Computed values

orthorhombic intermetallic Ta3Co4Rh in Cmmm
functional: DFT-HSE06
unit cell volume: 212.0 Å³
number of formula units Z: 2

tetragonal sulphur in P42/mnm
functional: rVV10
volume of the unit cell (4 atoms): 95.31 Å³

Mn2Fe10CoNi in Amm2
functional: MEAM (force field)
unit cell volume: 330.1 Å³
number of formula units Z: 2
volume per atom: 11.79 Å³

Cd2Zn4S3Se3 in Cm
functional: PET-MAD-S 1.6 (machine-learned potential)
volume of the conventional unit cell (24 atoms): 550.8 Å³

monoclinic AlAs8Ga4In2Sc in Pm
functional: DFT (LDA)
cell volume: 386.9 Å³
number of formula units Z: 1

orthorhombic BiHg2F5 (bismuth mercury fluoride) in Amm2
functional: optB86b-vdW
conventional cell volume (16 atoms): 274.6 Å³

WC-type ZrS in P-6m2
functional: r2SCAN+SOC
unit cell volume (Z = 1): 35.80 Å³

orthorhombic intermetallic W2IrCu in Cmmm
functional: PET-MAD-S 1.6 (machine-learned potential)
unit cell volume: 115.0 Å³
number of atoms in the cell: 8

triclinic AlGa3S6 (aluminum gallium sulfide) in P1
functional: B3LYP
unit cell volume: 235.0 Å³
number of atoms in the cell: 10

tetragonal Mn4NbSbSnTi in P4/mmm
functional: DFT-r2SCAN
unit-cell volume: 130.7 Å³
number of atoms in the cell: 8
volume per atom: 16.34 Å³

monoclinic In3AlAs4 (indium aluminum arsenide) in Cm
functional: revPBE
volume of the conventional unit cell: 463.7 Å³
number of formula units Z: 2

tetragonal Li2MnSnSe4 (lithium manganese tin selenide) in I-4
functional: DFT-r2SCAN
unit-cell volume: 408.6 Å³
number of formula units Z: 2
volume per atom: 25.53 Å³

CdHg2ZnTe4 in Pmm2
functional: Stillinger-Weber (force field)
unit-cell volume: 258.8 Å³
number of formula units Z: 1

orthorhombic RbSrCl3 (rubidium strontium chloride) in Pnma
functional: DFT-r2SCAN
volume of the unit cell: 670.8 Å³
number of formula units Z: 4
volume per atom: 33.54 Å³

InPO4 in Cmmm
functional: DFT-r2SCAN
unit-cell volume (Z = 2): 119.5 Å³

monoclinic AsBiTe3 in P21/m
functional: DFT-PBEsol
conventional cell volume (Z = 2): 318.8 Å³

full-Heusler Ru2SnZr
functional: PET-OMat-S (machine-learned potential)
unit-cell volume: 270.8 Å³
number of atoms in the cell: 16
volume per atom: 16.93 Å³

tetragonal intermetallic TaRhIr2 in P4/mmm
functional: r2SCAN+rVV10+SOC
volume of the conventional unit cell (4 atoms): 58.21 Å³

triclinic BrCl5LiNaPb2 in P1
functional: DFT-PBEsol
volume of the conventional unit cell: 268.9 Å³
number of atoms in the cell: 10
volume per atom: 26.89 Å³

HfTiO4 in P21/m
functional: DFT-PBE
volume of the unit cell: 142.4 Å³
number of atoms in the cell: 12

monoclinic CdGeO7Si2 in C2
functional: revPBE
cell volume (22 atoms): 253.3 Å³
volume per atom: 11.51 Å³

monoclinic Sb3ScTe6 in Pm
functional: r2SCAN+rVV10
unit-cell volume (10 atoms): 323.7 Å³

trigonal La3AlS6 (lanthanum aluminum sulfide) in P3m1
functional: r2SCAN+SOC
volume of the unit cell: 248.4 Å³
number of formula units Z: 1

orthorhombic intermetallic LaPdSn2 in Cmcm
functional: DFT-r2SCAN
cell volume: 405.9 Å³
number of formula units Z: 4

trigonal Ga2SSe in P3m1
functional: PBE+D3(BJ)
unit cell volume: 184.7 Å³
number of atoms in the cell: 8

rock salt zinc(II) sulfide in Fm-3m
functional: DFT (LDA)
cell volume V (8 atoms): 122.1 Å³
volume per atom: 15.26 Å³

hexagonal intermetallic WNi3 in P63/mmc
functional: MACE-MPA-0 (machine-learned potential)
volume of the conventional unit cell: 95.55 Å³
number of atoms in the cell: 8

orthorhombic InAl2Sb3 (indium aluminum antimonide) in Imm2
functional: DFT-r2SCAN
unit-cell volume: 375.3 Å³
number of formula units Z: 2

monoclinic Sb4SeTe5 in Cm
functional: rev-vdW-DF2
volume of the conventional unit cell: 631.6 Å³
number of formula units Z: 2
volume per atom: 31.58 Å³

monoclinic SrCoRuO5 (strontium cobalt ruthenium oxide) in C2/c
functional: r2SCAN+U
unit cell volume: 411.5 Å³
number of formula units Z: 4

orthorhombic Li2La2Si3 (lithium lanthanum silicide) in Cmcm
functional: DFT-r2SCAN
volume of the unit cell (28 atoms): 590.8 Å³

tetragonal Ba2TiZrO6 (barium titanium zirconium oxide) in P4/mmm
functional: DFT-PBEsol
unit cell volume (10 atoms): 136.2 Å³
volume per atom: 13.62 Å³